SiC3 in Cc by PET-OMat-S (machine-learned potential) -> unit cell volume (16 atoms) 119.5 Å³
Rb2U3Po6 in C2/m by r2SCAN+rVV10 -> unit cell volume 952.8 Å³, number of atoms in the cell 22, volume per atom 43.31 Å³
Ge3P4 in P-43m by r2SCAN+D3(BJ) -> unit cell volume 140.2 Å³, number of atoms in the cell 7
BaPtZnIn in R3m by BLYP -> unit cell volume (hexagonal axes, 12 atoms) 339.5 Å³
GeAsS in P-3m1 by r2SCAN+D4 -> unit cell volume (Z = 2) 128.8 Å³
Ti2NbRu3 in P4/mmm by DFT (PBEsol) -> unit cell volume (Z = 1) 87.30 Å³
SmNbO4 in C2/c by r2SCAN meta-GGA -> unit cell volume 311.3 Å³, number of formula units Z 4, volume per atom 12.97 Å³
NaCO2Br in C2/m by r2SCAN meta-GGA -> unit cell volume 208.2 Å³, number of formula units Z 2
PtIr2(NH3)10Cl10 in C2/m by r2SCAN+D4 -> unit cell volume 1151 Å³, number of atoms in the cell 106
spinel CdAl2S4 by r2SCAN+rVV10 -> unit cell volume (56 atoms) 1083 Å³
CuAu-ordered GaAlN2 by PET-OMAD-S (machine-learned potential) -> unit cell volume 43.72 Å³, number of formula units Z 1, volume per atom 10.93 Å³
ScMo2Al4 in I4/mmm by DFT (PBEsol) -> unit cell volume 228.2 Å³, number of atoms in the cell 14, volume per atom 16.30 Å³